{"compound": "AuAsO4", "space_group": "I-4", "method": "DFT (r2SCAN)", "cell volume [Å³]": 163.5, "number of atoms in the cell": 12, "volume per atom [Å³]": 13.62}
{"compound": "C15 ScAl2", "space_group": "Fd-3m", "method": "DFT-PBEsol", "cell volume (24 atoms) [Å³]": 426.9, "volume per atom [Å³]": 17.79}
{"compound": "MnTa3B7", "space_group": "Cmcm", "method": "DFT (r2SCAN)", "cell volume [Å³]": 395.1, "number of atoms in the cell": 44, "volume per atom [Å³]": 8.980}
{"compound": "bismuth oxyselenide", "space_group": "I4/mmm", "method": "MACE-MPA-0 (machine-learned potential)", "cell volume [Å³]": 190.6, "number of formula units Z": 2, "volume per atom [Å³]": 19.06}
{"compound": "ordered LaTa2Si0.5Ge1.5C", "space_group": "I4mm", "method": "DFT (r2SCAN)", "cell volume (24 atoms) [Å³]": 432.8}
{"compound": "Nb9O25As", "space_group": "C2", "method": "DFT (r2SCAN)", "cell volume (70 atoms) [Å³]": 948.5}
{"compound": "Sc6N3SO2", "space_group": "C2/m", "method": "hybrid DFT (HSE06)", "cell volume [Å³]": 292.3, "number of atoms in the cell": 24}
{"compound": "rock-salt SnSe", "space_group": "Fm-3m", "method": "MACE-MPA-0 (machine-learned potential)", "cell volume (8 atoms) [Å³]": 221.0}